| compound | symmetry | case | functional | result | experiment |
|---|---|---|---|---|---|
| trigonal La₂PI₂ | #164 | - | r²SCAN+rVV10 | magnetic moment 0.0 μB per atom | - |
| tetragonal Cu₂MoRu | #123 | - | PET-MAD-S 1.6 (machine-learned potential) | volume 13 Å³ per atom | - |
| monoclinic Na₃Zn₂SbO₆ | #12 | - | DFT (r2SCAN) | formation energy -1.8 eV per atom | - |
| Al2SiCN2 | P63mc | - | r²SCANh | magnetic moment 0.0 μB per atom | - |
| orthorhombic ScGeSi | #63 | - | DFT (r2SCAN) | width of the hyperbolic range of photon energy 0.00 eV; chroma C* 3; lightness L* 78; redness a* 3; yellowness b* 0.00; least plasma energy over polarisations 4.39 eV | - |
| hexagonal LaNi₂ | #191 | - | DFT (r2SCAN) | formation energy -0.3 eV per atom | LaNi2 (phase not stated): formation enthalpy -59.9 kJ/mol |
| monoclinic BiAuO₂ | #11 | - | DFT (r2SCAN) | static dielectric constant 27 | - |
| perovskite caesium cadmium fluoride | - | - | PBE+D3 | volume 19 Å³ per atom | - |
| U2NiC3 | P4/nmm | - | DFT (r2SCAN) | largest atomic moment 1.32 μB; magnetisation 0.56 T; size of the spin polarisation at Fermi level 57 %; lead of parallel spins over the best other order 6 meV per magnetic atom | - |
| tetragonal ordered Cd₀.₅Zn₀.₅O | #122 | - | r²SCAN+rVV10 | magnetic moment 0.0 μB per atom | - |
| rhombohedral BiSbSe₃ | #160 | atomically thin sheet, 1L nanosheet | DFT-PBE | surface ionization energy 5.7 eV | - |
| aluminum-doped 4H-SiC with a doping concentration of 10^20.7 cm⁻³, grown at 2200 °C and anion share 0.8 | - | - | VASP (PBEsol) | log10 of the holes per cm³ 20.70; acceptor level 0.160 eV; log10 of the compensating charge per cm³ 17.86; supersaturation 0.0212 eV | - |
| BaSrI4 | Pca21 | - | HSEsol | energy above competing phases 19 meV/atom | - |
| Cr3PtN | P-4m2 | - | DFT (r2SCAN) | density 9.80 g/cm³; energy above competing phases 18 meV/atom; cohesive energy 4.70 eV/atom; states at Fermi level 0.74 per eV per atom | - |
| monoclinic BiFeO₃ (bismuth iron oxide) | #13 | - | DFT (r2SCAN) | density 6.40 g/cm³; energy above competing phases 34 meV/atom; cohesive energy 4.55 eV/atom | BiFeO3 (R3c): density 8.4 g/cm³ |
| BiCoO3 | Pnma | - | r²SCAN+U | largest atomic moment 2.90 μB; magnetisation 0.00 T; lead of parallel spins over the best other order -91 meV per magnetic atom | BiCoO3 (tetragonal, P4mm): ordered moment 2.93 μB (for Co, 300 K) |